Calculated properties

Task: estimate the G0W0@r2SCAN result for RaP$_{8}$ in P$\bar{1}$, No. 2.
Answer: G0W0 onset of fast impact ionisation for electrons 4.34 eV, calculated G₀W₀ bandgap E$_{g}$ entering the impact ionisation rates 1.63 eV, G0W0 onset energy for rapid impact ionization by hot holes 4.2 eV and G0W0 electron lifetime at 15 eV above the CBM 0.47 fs